HfVTe4 (P2/m) by r2SCAN+rVV10 → quadrupole coupling size (V) 4.18 MHz, highest NQR line (V) 0.833 MHz
Zr₂MoB₂ (zirconium molybdenum boride) (P4/mbm, tetragonal) by r²SCAN → quadrupole coupling size (Mo) 5.16 MHz, highest NQR line (Mo) 1.55 MHz, field gradient Vzz (B) -0.42 ×10²¹ V/m², field gradient's asymmetry (B) 0.97, quadrupole coupling size (B) 0.414 MHz, highest NQR line (B) 0.238 MHz
V-Pd-Zn compound V₂Pd₆Zn (Fmmm, orthorhombic) by r²SCAN → quadrupole coupling size (Zn) 3.65 MHz, highest NQR line (Zn) 1.00 MHz
Ba₂Ca₂Ni₃C₅ (barium calcium nickel carbide) (C2/m, monoclinic) by r²SCAN → quadrupole coupling size (Ca) 3.84 MHz, highest NQR line (Ca) 0.775 MHz
InGa14Al (Amm2) by r²SCAN → quadrupole coupling size (Al) 1.94 MHz, highest NQR line (Al) 0.573 MHz
Sr-Mg-Ag compound Sr₂MgAg₆ (P-3m1, trigonal) by r²SCAN → quadrupole coupling size (Mg) 0.990 MHz, highest NQR line (Mg) 0.297 MHz, field gradient Vzz (Ag) -4.46 ×10²¹ V/m², field gradient's asymmetry (Ag) 0.33
LaRuPF (P4/nmm, tetragonal) by r²SCAN → quadrupole coupling size (Ru) 30.0 MHz, highest NQR line (Ru) 8.99 MHz, field gradient Vzz (P) -1.95 ×10²¹ V/m², field gradient's asymmetry (P) 0.00, field gradient Vzz (F) 1.37 ×10²¹ V/m², field gradient's asymmetry (F) 0.00
Sc-Co-Ru compound Sc₂Co₃Ru (P6₃/mmc, hexagonal) by r²SCAN → quadrupole coupling size (Co) 22.2 MHz, highest NQR line (Co) 4.52 MHz, field gradient Vzz (Ru) -6.42 ×10²¹ V/m², field gradient's asymmetry (Ru) 0.00, quadrupole coupling size (Ru) 71.4 MHz, highest NQR line (Ru) 21.4 MHz